Within r²SCAN+rVV10, amorphous Si$_{0.61}$Bi$_{0.39}$O$_{1.805}$ (remark: a learned potential made the glass) is found to have a minimum thermal conductivity κ$_{min}$ at 300 K from the Cahill model of 0.65 W/m-K, a high-temperature limit of the Cahill-Pohl minimum thermal conductivity of 0.68 W/m-K, a longitudinal sound velocity v$_{l}$ of 3.42 km s⁻¹ and a transverse sound velocity of 2.05 km s⁻¹.